Computed values

1. rhombohedral K2TaNbO6 (space group R3m, No. 160): HSE06 net magnetization 0.00 μ_B/atom
2. monoclinic strontium orthogermanate (space group P21/m, No. 11): PBE net magnetization 0.00 μ_B/atom
3. orthorhombic zinc sulfate (space group Cmcm, No. 63): r2SCAN+rVV10 net magnetization 0.00 μ_B/atom
4. tetragonal KZnAs (space group P4/nmm, No. 129): PBE net magnetization 0.00 μ_B/atom
5. La3Ga (space group P63/mmc): r²SCAN net magnetization 0.00 μ_B/atom
6. cubic ScPtBi (space group F-43m, No. 216): r2SCAN+rVV10 net magnetization 0.00 μ_B/atom
7. tetragonal Na3O(N3) (space group I4/mcm, No. 140): r²SCAN net magnetization 0.00 μ_B/atom
8. Mg2SnSiP4 (space group I-4): r²SCAN net magnetization 0.00 μ_B/atom
9. orthorhombic Cs2PtBrCl3 (space group Amm2, No. 38): r²SCAN net magnetization 0.00 μ_B/atom
10. tetragonal lanthanum oxytelluride (space group I4/mmm, No. 139): r2SCAN+rVV10 net magnetization 0.00 μ_B/atom
11. Ca2InS2I3 (space group C2/m): r²SCAN net magnetization 0.00 μ_B/atom
12. LuAu2ScO4 (space group P2/m): r²SCAN net magnetization 0.00 μ_B/atom